crystal, symmetry, system, method, result
Cu2CdSiTe2S2, Fmm2, F-for-Te substitution, r2SCAN with HSE06 band edges, ε(-/+) − Ev 0.95 eV; Ec − ε(-/+) 0.22 eV
NiPd3Si4, P21/m, -, r2SCAN meta-GGA, elastic constant C44 85.9 GPa; elastic constant C55 108 GPa; elastic constant C66 89.1 GPa; elastic constant C15 -2.3 GPa; elastic constant C25 -2.7 GPa; elastic constant C35 -1.1 GPa
Pd16B3, C2/c, -, "r2SCAN, quasi-harmonic to first order", direction-averaged linear expansion coefficient αL(300 K) computed with the r2SCAN functional 11.2 10⁻⁶/K; r2SCAN average linear TEC in the range 300–1000 K 11.9 10⁻⁶/K; thermodynamic Gruneisen parameter γth at T = 300 K from the r2SCAN meta-GGA 2.09; (∂P/∂T)_V at 300 K (r2SCAN) 5.69 MPa/K
antiperovskite Sc3InC, Pm-3m, "(110) surface, ending in half a plane of Sc over ScInC", r2SCAN meta-GGA, E_vac − EF 2.44 eV